## Bi$_{2}$CuO$_{4}$ [I4cm], evaluated at temperature T = 300 K
r2SCAN meta-GGA results
lattice thermal conductivity (a): 5.3 W/(m K)
lattice thermal conductivity (b): 5.3 W/(m K)
lattice thermal conductivity (c): 6.4 W/(m K)

## MgMnF5 [P-1], at 300 K
r²SCAN+U results
lattice thermal conductivity: 3.3 W/(m K)
isotopically pure lattice thermal conductivity: 3.3 W/(m K)
lattice thermal conductivity in 100 nm grains: 2.9 W/(m K)
lattice thermal diffusivity: 1.2 mm²/s
isochoric heat capacity: 2.74 MJ/(m³ K)
heat capacity weighted anharmonic linewidth percent of frequency: 4.1

## Ca3BN3 [P4/mmm], at 300 K
r2SCAN meta-GGA results
lattice thermal conductivity (a): 13 W/(m K)
lattice thermal conductivity (b): 13 W/(m K)
lattice thermal conductivity (c): 5.3 W/(m K)

## La$_{2}$CoGeO$_{6}$ [P2$_{1}$/c], evaluated at temperature T = 300 K
r²SCAN+U results
lattice thermal conductivity (a): 4.8 W/(m K)
lattice thermal conductivity (b): 3.9 W/(m K)
lattice thermal conductivity (c): 4.3 W/(m K)

## Cu$_{2}$CrS$_{4}$ [P-42m], evaluated at temperature T = 300 K
r²SCAN+rVV10 results
lattice thermal conductivity: 8.7 W/(m K)
isotopically pure lattice thermal conductivity: 8.8 W/(m K)
lattice thermal conductivity in 100 nm grains: 5.3 W/(m K)
lattice thermal diffusivity: 4.8 mm²/s
isochoric heat capacity: 1.81 MJ/(m³ K)
heat capacity weighted anharmonic linewidth percent of frequency: 1.3

## Li$_{3}$TaO$_{4}$ [P2/c], evaluated at temperature T = 300 K
r2SCAN meta-GGA results
lattice thermal conductivity (a): 2.3 W/(m K)
lattice thermal conductivity (b): 2.8 W/(m K)
lattice thermal conductivity (c): 3.4 W/(m K)

## AgSbO$_{3}$ [C2/m], evaluated at temperature T = 600 K
r2SCAN meta-GGA results
lattice thermal conductivity: 1.4 W/(m K)
isotopically pure lattice thermal conductivity: 1.4 W/(m K)
lattice thermal conductivity in 100 nm grains: 1.3 W/(m K)
lattice thermal diffusivity: 0.52 mm²/s
isochoric heat capacity: 2.72 MJ/(m³ K)
heat capacity weighted anharmonic linewidth percent of frequency: 6.4

## Sr$_{4}$TeS$_{3}$ [R-3m], evaluated at temperature T = 300 K
r²SCAN+rVV10 results
lattice thermal conductivity (a): 5.1 W/(m K)
lattice thermal conductivity (b): 5.1 W/(m K)
lattice thermal conductivity (c): 4.8 W/(m K)

## Rb$_{2}$PbTh$_{2}$Te$_{6}$ [C2/m], evaluated at temperature T = 300 K
r²SCAN+rVV10 results
lattice thermal conductivity (a): 1.2 W/(m K)
lattice thermal conductivity (b): 0.99 W/(m K)
lattice thermal conductivity (c): 0.61 W/(m K)

## LaAlIrO$_{6}$ [P-31c], evaluated at temperature T = 300 K
r2SCAN meta-GGA results
lattice thermal conductivity: 4.8 W/(m K)
isotopically pure lattice thermal conductivity: 4.8 W/(m K)
lattice thermal conductivity in 100 nm grains: 3.6 W/(m K)
lattice thermal diffusivity: 2.0 mm²/s
isochoric heat capacity: 2.39 MJ/(m³ K)
heat capacity weighted anharmonic linewidth percent of frequency: 1.5

## Mg$_{2}$Te$_{3}$ [C2/c], evaluated at temperature T = 300 K
r²SCAN+rVV10 results
lattice thermal conductivity: 1.4 W/(m K)
isotopically pure lattice thermal conductivity: 1.4 W/(m K)
lattice thermal conductivity in 100 nm grains: 1.1 W/(m K)
lattice thermal diffusivity: 1.0 mm²/s
isochoric heat capacity: 1.38 MJ/(m³ K)
heat capacity weighted anharmonic linewidth percent of frequency: 3.2

## YCu$_{3}$S$_{3}$ [R-3], evaluated at temperature T = 300 K
r2SCAN meta-GGA results
lattice thermal conductivity (a): 1.3 W/(m K)
lattice thermal conductivity (b): 1.3 W/(m K)
lattice thermal conductivity (c): 1.1 W/(m K)

## Cr$_{2}$VMoO$_{6}$ [R3], evaluated at temperature T = 300 K
r²SCAN+U results
lattice thermal conductivity: 17 W/(m K)
isotopically pure lattice thermal conductivity: 18 W/(m K)
lattice thermal conductivity in 100 nm grains: 9.6 W/(m K)
lattice thermal diffusivity: 5.8 mm²/s
isochoric heat capacity: 2.95 MJ/(m³ K)
heat capacity weighted anharmonic linewidth percent of frequency: 0.95

## Ac2NI2Cl [Ibam], at 600 K
r²SCAN+rVV10 results
lattice thermal conductivity: 0.82 W/(m K)
isotopically pure lattice thermal conductivity: 0.83 W/(m K)
lattice thermal conductivity in 100 nm grains: 0.74 W/(m K)
lattice thermal diffusivity: 0.61 mm²/s
isochoric heat capacity: 1.34 MJ/(m³ K)
heat capacity weighted anharmonic linewidth percent of frequency: 4.6

## Ca4Sb2Te [I-42d], at 300 K
r²SCAN+rVV10 results
lattice thermal conductivity: 1.8 W/(m K)
isotopically pure lattice thermal conductivity: 1.8 W/(m K)
lattice thermal conductivity in 100 nm grains: 1.4 W/(m K)
lattice thermal diffusivity: 1.3 mm²/s
isochoric heat capacity: 1.33 MJ/(m³ K)
heat capacity weighted anharmonic linewidth percent of frequency: 1.9

## K$_{2}$CuTaSe$_{4}$ [Fddd], evaluated at temperature T = 300 K
r²SCAN+rVV10 results
lattice thermal conductivity (a): 1.1 W/(m K)
lattice thermal conductivity (b): 0.50 W/(m K)
lattice thermal conductivity (c): 0.34 W/(m K)